Computed values

formula; space group; case; theory; remark; result
Sc5Rh4Si10(100) slab; P4/mbm; top layer half a plane of ScSi2, then Rh, Si, Sc, Si, Si, Sc, Si, Rh, Rh, Si, Sc, Si, Si, Sc, Si, Rh, ScSi2 and Rh; r²SCAN; -; azimuthally averaged tensile surface stress 1.6 N/m
CoCu2Al4(010) slab; Cm; film thickness 4.1 Å; HISS; doubtful; spin polarization around the Fermi energy 26.54 %